Calculated properties

r²SCAN+rVV10 run on KTaSeS (P63mc) finished: net magnetic moment = 0.00 μB/formula unit
HISS run on HgMnSeTe (P3m1) (remark: not the ground state) finished: net magnetic moment = 5.0 μB/formula unit
DFT-r2SCAN run on rhombohedral Ta2VC2 (R-3m) finished: net magnetic moment = 0.00 μB/formula unit
r²SCAN+U+rVV10 run on triclinic RbSrFe2Br8 (P1) finished: net magnetic moment = 0.00 μB/formula unit
r²SCAN+rVV10 run on rhombohedral Cd3(BO3)2 (cadmium orthoborate) (R-3c) finished: net magnetic moment = 0.00 μB/formula unit
DFT-r2SCAN run on trigonal K3NaBe2F8 (P-3m1) finished: net magnetic moment = 0.00 μB/formula unit
DFT-PBE run on ScFe2Rh5 (P4/mmm) finished: net magnetic moment = 0.00 μB/formula unit
DFT-r2SCAN run on tetragonal ScOsIr2 (P4/mmm) finished: net magnetic moment = 0.00 μB/formula unit
DFT-HSE06 run on Au2AlFeO4 (R-3m) (remark: another spin order may be lower) finished: net magnetic moment = 5.00 μB/formula unit
DFT-r2SCAN run on AuGeN (P63cm) finished: net magnetic moment = 0.00 μB/formula unit
DFT-r2SCAN run on NiPdAg (P4/nmm) finished: net magnetic moment = 0.97 μB/formula unit
r²SCAN+rVV10 run on Sc2Ge2O7 (Fd-3m) finished: net magnetic moment = 0.00 μB/formula unit
DFT-r2SCAN run on tetragonal RbKMn2As2 (P4mm) finished: net magnetic moment = 0.00 μB/formula unit
r²SCAN+rVV10 run on Heusler Pd2ZrAl finished: net magnetic moment = 0.00 μB/formula unit
DFT-r2SCAN run on rhombohedral Ba3Au (R-3) finished: net magnetic moment = 0.00 μB/formula unit
DFT-r2SCAN run on hexagonal YRh3Cu2 (P6/mmm) finished: net magnetic moment = 0.00 μB/formula unit